Simulation summary

Calculations on tetragonal Mn14CrCo (P4/mmm, No. 123) with GGA-PBEsol yield a cell volume (16 atoms) of 165.9 Å³ and a volume per atom of 10.37 Å³.
Calculations on tetragonal GeSi6C7 (I-4m2, No. 119) with MACE-MPA-0+D3(BJ) (machine-learned potential) yield a unit cell volume of 295.9 Å³ and a number of formula units Z of 2.
Calculations on CuPt-ordered Ga2AsSb (R3m, No. 160) with GGA-PBEsol yield a conventional cell volume (hexagonal axes) of 307.0 Å³, a number of atoms in the cell of 12 and a volume per atom of 25.59 Å³.
Calculations on monoclinic potassium wolframate (C2/m, No. 12) with MACE-MPA-0 (machine-learned potential) yield a volume of the unit cell of 555.1 Å³ and a number of formula units Z of 4.
With r2SCAN+rVV10, we obtain for tetragonal Ta5Mo2As2 (I4/mmm, No. 139) a unit-cell volume (Z = 2) of 307.3 Å³ and a volume per atom of 17.07 Å³.
With SevenNet-l3i5 (machine-learned potential), we obtain for tetragonal La4Co3O10 (I4/mmm, No. 139) a volume of the unit cell of 422.1 Å³, a number of atoms in the cell of 34 and a volume per atom of 12.41 Å³.
Calculations on monoclinic Re3BeAlSi4 (C2, No. 5) with r²SCAN yield a cell volume of 228.2 Å³ and a number of formula units Z of 2.
Calculations on cubic Zr4Re2N (Fd-3m, No. 227) with r²SCAN yield a unit cell volume (Z = 16) of 1916 Å³.
Calculations on rhombohedral CsRb2LuI6 (R3, No. 146) with PET-MAD-S 1.6+D3(BJ) (machine-learned potential) yield a conventional cell volume (hexagonal axes, Z = 3) of 1518 Å³.
With GFN1-xTB (tight binding), we obtain for tetragonal Pd8Al (I4/mmm, No. 139) a unit-cell volume (Z = 2) of 277.6 Å³ and a volume per atom of 15.42 Å³.
Calculations on orthorhombic Ag2SiSeTe2 (Cmc21, No. 36) with r²SCAN yield a volume of the conventional unit cell of 682.0 Å³ and a number of formula units Z of 4.
With r²SCAN, we obtain for Gd2S3-type Y2O3 (Pnma) a cell volume V of 256.0 Å³ and a number of atoms in the cell of 20.
Calculations on trigonal InGa3S4 (P3m1, No. 156) with PET-OMat-S+D3(BJ) (machine-learned potential) yield a cell volume of 180.0 Å³ and a number of atoms in the cell of 8.
With r²SCAN, we obtain for orthorhombic strontium lutetium oxide (Cmcm, No. 63) a conventional cell volume (28 atoms) of 394.2 Å³ and a volume per atom of 14.08 Å³.
Calculations on K3TaTe4 (I-43m) with vdW-DF-C09 yield a unit cell volume (16 atoms) of 580.8 Å³ and a volume per atom of 36.30 Å³.
Calculations on beta-Ti3Au (Pm-3n, No. 223) with r²SCAN yield a unit cell volume of 132.2 Å³, a number of atoms in the cell of 8 and a volume per atom of 16.52 Å³.
Calculations on trigonal IrPt3Sn4 (P-3m1, No. 164) with r²SCAN yield a volume of the conventional unit cell of 160.6 Å³ and a number of atoms in the cell of 8.
With r2SCAN+rVV10, we obtain for tetragonal barium copper sulfide fluoride (P4/nmm, No. 129) a volume of the unit cell (Z = 2) of 149.4 Å³.
Calculations on A15 V3Ge (Pm-3n, No. 223) with GGA-PBEsol yield a unit cell volume of 104.1 Å³ and a number of atoms in the cell of 8.
Calculations on cubic Co3NiMn4 (Im-3m, No. 229) with r2SCAN+rVV10 yield a volume of the conventional unit cell (Z = 2) of 185.4 Å³.
Calculations on cubic NaPrPt2 (Fm-3m, No. 225) with r²SCAN yield a unit cell volume (Z = 4) of 337.1 Å³.
With r²SCAN, we obtain for rhombohedral LiTaO2 (R3m, No. 160) a unit cell volume (hexagonal axes, 12 atoms) of 115.1 Å³ and a volume per atom of 9.590 Å³.
Calculations on SrNb2Pt2 (I4/mmm) with LDA yield a unit cell volume of 207.0 Å³ and a number of atoms in the cell of 10.
With GGA-PBEsol, we obtain for rhombohedral Y2ScInO6 (R-3, No. 148) a volume of the conventional unit cell (hexagonal axes) of 401.8 Å³ and a number of formula units Z of 3.
With HSEsol, we obtain for tetragonal Rh5Pt (P4/mmm, No. 123) a unit cell volume of 80.71 Å³, a number of atoms in the cell of 6 and a volume per atom of 13.45 Å³.
Calculations on TaNbC (P3m1) with AM05 yield a volume of the unit cell of 41.03 Å³ and a number of atoms in the cell of 3.
With PET-OMat-S+D3(BJ) (machine-learned potential), we obtain for trigonal ScInGaAl3P6 (P3, No. 143) a unit cell volume (Z = 1) of 263.1 Å³.
With GGA-PBEsol, we obtain for triclinic Mg2Cd6TeSSe6 (P1, No. 1) a volume of the conventional unit cell of 447.5 Å³, a number of formula units Z of 1 and a volume per atom of 27.97 Å³.
With GGA-PBEsol, we obtain for trigonal ScMoSnN (P-3m1, No. 164) a unit cell volume (Z = 2) of 123.7 Å³.
With r²SCAN, we obtain for orthorhombic Pt3Ag2 (Cmcm, No. 63) a conventional cell volume of 639.6 Å³ and a number of atoms in the cell of 40.
Calculations on FeN (I4/mmm) with HSE03 yield a unit cell volume of 38.03 Å³, a number of formula units Z of 2 and a volume per atom of 9.508 Å³.
With AM05, we obtain for tetragonal NaLiSc2Te4 (P4/mmm, No. 123) a volume of the conventional unit cell of 207.4 Å³ and a number of formula units Z of 1.